perovskite YVO3 [Pnma, no. 62] by DFT (PBE) -> unit cell volume (20 atoms) 226.6 Å³
tetragonal SmAg4In2 [I4/mmm, no. 139] by r2SCAN meta-GGA -> unit-cell volume (14 atoms) 289.5 Å³
trigonal ordered HfS0.5Se1.5 [P3m1, no. 156] by PBE+D3(BJ) -> conventional cell volume 141.7 Å³, number of atoms in the cell 6
tetragonal Pd8Si [I4/mmm, no. 139] by DFT (PBEsol) -> cell volume V 256.6 Å³, number of formula units Z 2